ZrMo4O14 in P-1; rev-vdW-DF2; volume of the conventional unit cell: 569.2 Å³; number of atoms in the cell: 38
calcium zinc oxysulfide in P63mc; HSE06+D3; volume of the conventional unit cell: 134.0 Å³; number of formula units Z: 2; volume per atom: 16.75 Å³
TbBiO3 in R3c; DFT-HSE06; volume of the conventional unit cell (hexagonal axes, 30 atoms): 497.7 Å³
half-Heusler LiMgAs; MS2; volume of the conventional unit cell: 233.5 Å³; number of formula units Z: 4; volume per atom: 19.46 Å³
HfTaAl in Ima2; DFT-HSE06; volume of the conventional unit cell: 222.6 Å³; number of formula units Z: 4
TaNi3 in Pmmn; DFT-PBE; volume of the conventional unit cell: 98.95 Å³; number of atoms in the cell: 8
KNa3Au2As2 in Pm; DFT-r2SCAN; volume of the conventional unit cell: 194.9 Å³; number of atoms in the cell: 8; volume per atom: 24.36 Å³
Mn2IrCo2AuAl2 in Imma; DFT-PBEsol; volume of the conventional unit cell (Z = 4): 416.9 Å³
Ni3AgAl4 in Im-3m; DFT-HSE06; volume of the conventional unit cell (Z = 2): 205.8 Å³
La2AgCuAs4 in P-4m2; DFT-PBEsol; volume of the conventional unit cell: 171.5 Å³; number of atoms in the cell: 8
rock-salt gallium antimonide; PBE+D3(BJ); volume of the conventional unit cell: 189.1 Å³; number of atoms in the cell: 8; volume per atom: 23.64 Å³
Hg2GeTe4 in I-4; r2SCAN+rVV10; volume of the conventional unit cell: 456.0 Å³; number of atoms in the cell: 14; volume per atom: 32.57 Å³
rutile SnO2 in P42/mnm; GAM; volume of the conventional unit cell: 76.07 Å³; number of formula units Z: 2; volume per atom: 12.68 Å³
In4PAs2Sb in P-4m2; MS-B86bl; volume of the conventional unit cell: 238.6 Å³; number of formula units Z: 1
AgAuI2 in I-42d; r2SCAN+rVV10; volume of the conventional unit cell: 539.8 Å³; number of atoms in the cell: 16
delta-WN in P-6m2; DFT-r2SCAN; volume of the conventional unit cell: 20.36 Å³; number of formula units Z: 1; volume per atom: 10.18 Å³
Sr2LaH7 in Immm; r2SCAN+rVV10; volume of the conventional unit cell (20 atoms): 281.8 Å³
K2V5O13 in C2; r2SCAN+U; volume of the conventional unit cell (40 atoms): 771.6 Å³
Na2Ca3Sb4 in P21; r2SCAN+rVV10; volume of the conventional unit cell (Z = 2): 532.6 Å³
Y3Al in Pm-3m; PET-OMat-S (machine-learned potential); volume of the conventional unit cell: 109.3 Å³; number of atoms in the cell: 4
Al4PAs3 in Fmm2; MACE-MPA-0 (machine-learned potential); volume of the conventional unit cell: 725.2 Å³; number of formula units Z: 4
ordered ZnBr0.5Cl1.5 in Fmm2; rVV10; volume of the conventional unit cell: 1217 Å³; number of atoms in the cell: 48; volume per atom: 25.36 Å³
LaPIn2O6 in P-3m1; MACE-MPA-0+D3(BJ) (machine-learned potential); volume of the conventional unit cell: 143.7 Å³; number of formula units Z: 1
Ti4MoCu3 in P4/mmm; DFT-HSE06 (remark: doubtful); volume of the conventional unit cell (Z = 1): 120.3 Å³